Computed values

Sn2Cu2Y (C2/m, #12) by r2SCAN => 450 nm reflectance 52 %, 550 nm reflectance 56 %, 633 nm reflectance 56 %, 650 nm reflectance 55 %
Ga4CoY (Cmcm, #63) by r2SCAN => 450 nm reflectance 58 %, 550 nm reflectance 58 %, 633 nm reflectance 57 %, 650 nm reflectance 57 %
MgCu4Zn2 (I4/mmm) by r2SCAN => 450 nm reflectance 66 %, 550 nm reflectance 80 %, 633 nm reflectance 81 %, 650 nm reflectance 80 %
Ni3PdTe8 (C2/m) by r2SCAN+rVV10 => 450 nm reflectance 52 %, 550 nm reflectance 57 %, 633 nm reflectance 57 %, 650 nm reflectance 58 %
Ti4GeN3 (P63/mmc) by r2SCAN => 450 nm reflectance 55 %, 550 nm reflectance 71 %, 633 nm reflectance 70 %, 650 nm reflectance 69 %
Al3Au4Zr (R-3m, #166) by r2SCAN => 450 nm reflectance 58 %, 550 nm reflectance 60 %, 633 nm reflectance 62 %, 650 nm reflectance 62 %
Sn2Sc5Ge2 (Cmce, #64) by r2SCAN => 450 nm reflectance 45 %, 550 nm reflectance 43 %, 633 nm reflectance 46 %, 650 nm reflectance 46 %
Y6TeSe2S3 (C2/m, #12) by r2SCAN => 450 nm reflectance 28 %, 550 nm reflectance 53 %, 633 nm reflectance 62 %, 650 nm reflectance 63 %
Eu2PdSi3 (P6/mmm) by r2SCAN => 450 nm reflectance 38 %, 550 nm reflectance 40 %, 633 nm reflectance 41 %, 650 nm reflectance 41 %
Ti5Ru4Cu (P4/mmm) by r2SCAN => 450 nm reflectance 59 %, 550 nm reflectance 55 %, 633 nm reflectance 56 %, 650 nm reflectance 55 %
Zn3AuRh2Y3 (P-62m, #189) by r2SCAN => 450 nm reflectance 54 %, 550 nm reflectance 52 %, 633 nm reflectance 56 %, 650 nm reflectance 56 %
Zn2LaCaSi2 (P-3m1, #164) by r2SCAN => 450 nm reflectance 40 %, 550 nm reflectance 50 %, 633 nm reflectance 50 %, 650 nm reflectance 50 %
In3Au2Sr3 (Cmcm, #63) by r2SCAN => 450 nm reflectance 47 %, 550 nm reflectance 54 %, 633 nm reflectance 57 %, 650 nm reflectance 57 %
Pb2Ag5O6 (P-31m, #162) by r2SCAN => 450 nm reflectance 25 %, 550 nm reflectance 27 %, 633 nm reflectance 24 %, 650 nm reflectance 24 %
Au3Y2Si (Fmmm, #69) by r2SCAN => 450 nm reflectance 38 %, 550 nm reflectance 51 %, 633 nm reflectance 56 %, 650 nm reflectance 57 %
Zn4AgRhLa2 (Amm2, #38) by r2SCAN => 450 nm reflectance 52 %, 550 nm reflectance 57 %, 633 nm reflectance 56 %, 650 nm reflectance 57 %
CuCa3Ba (Pm-3m, #221) by r2SCAN => 450 nm reflectance 59 %, 550 nm reflectance 50 %, 633 nm reflectance 59 %, 650 nm reflectance 61 %
PtAsS (P213, #198) by r2SCAN => 450 nm reflectance 40 %, 550 nm reflectance 37 %, 633 nm reflectance 29 %, 650 nm reflectance 29 %
GeTeSe (C2/m, #12) by r2SCAN+rVV10 => 450 nm reflectance 33 %, 550 nm reflectance 32 %, 633 nm reflectance 31 %, 650 nm reflectance 31 %
SnPbSe2 (P4/mmm, #123) by r2SCAN+rVV10 => 450 nm reflectance 63 %, 550 nm reflectance 58 %, 633 nm reflectance 53 %, 650 nm reflectance 52 %
Zn7Mg4Sc (P3m1, #156) by r2SCAN => 450 nm reflectance 74 %, 550 nm reflectance 73 %, 633 nm reflectance 72 %, 650 nm reflectance 72 %
Pt2NiSc2 (Immm, #71) by r2SCAN => 450 nm reflectance 48 %, 550 nm reflectance 54 %, 633 nm reflectance 57 %, 650 nm reflectance 58 %
PtThH (P21/m, #11) by r2SCAN => 450 nm reflectance 44 %, 550 nm reflectance 44 %, 633 nm reflectance 43 %, 650 nm reflectance 43 %
Mg2YGe (P4/mmm, #123) by r2SCAN => 450 nm reflectance 60 %, 550 nm reflectance 58 %, 633 nm reflectance 52 %, 650 nm reflectance 52 %